DFT results

* Sc2NiAl3 in P63/mmc: r²SCAN energy above the convex hull 13 meV/atom, atomization energy per atom 4.52 eV per atom, D(E_F) 0.67 per eV per atom, unrenormalized Sommerfeld coefficient γ_0 9.48 mJ/(mol K²), mass density 3.82 g/cm³
* Sr3RhZn3 in C2/m: r²SCAN energy above the convex hull 20 meV/atom, atomization energy per atom 2.48 eV per atom, D(E_F) 0.62 per eV per atom, unrenormalized Sommerfeld coefficient γ_0 10.29 mJ/(mol K²), mass density 4.91 g/cm³
* Pt5 Rh1 Te12 in C2/m, no. 12: r²SCAN+rVV10 energy above the convex hull 14 meV/atom, atomization energy per atom 4.12 eV per atom, D(E_F) 0.13 per eV per atom, unrenormalized Sommerfeld coefficient γ_0 5.4 mJ/(mol K²), mass density 9.22 g/cm³, energy of formation including the spin-orbit interaction -0.412 eV per atom
* Gd3 O1 Sn1 in Pm-3m, no. 221: r²SCAN energy above the convex hull 104 meV/atom, atomization energy per atom 5.22 eV per atom, D(E_F) 0.62 per eV per atom, unrenormalized Sommerfeld coefficient γ_0 7.30 mJ/(mol K²), mass density 8.90 g/cm³, energy of formation including the spin-orbit interaction -1.587 eV per atom